Calculated properties

| crystal | space group | theory | remark | result |
|---|---|---|---|---|
| trigonal LaLi2LuSn2 | P-3m1, #164 | r²SCAN | - | net moment per formula unit 0.00 μB |
| LiCePO | P4/nmm | r²SCAN | - | magnetic moment 0.00 μB per formula unit |
| β-MgMoO4 | C2/m | r²SCAN | - | magnetic moment 0.00 μB/formula unit |
| rhombohedral Al2Co4CrRu | R-3m, #166 | r2SCAN+rVV10 | another spin order may be lower | total spin moment 8.00 μB per formula unit |
| spinel silver(I) molybdate | - | r²SCAN | - | net moment 0.00 μB/formula unit |
| monoclinic Au2CoHf8 | C2/m, #12 | r²SCAN | - | total spin moment per formula unit 0.00 μB |
| monoclinic Cl8Cr3V | C2/m, #12 | r2SCAN+rVV10 | - | magnetic moment 7.00 μB per formula unit |
| orthorhombic Ba4IrO8Ti | Cmmm, #65 | r²SCAN | - | total moment μ_tot 0.00 μB per formula unit |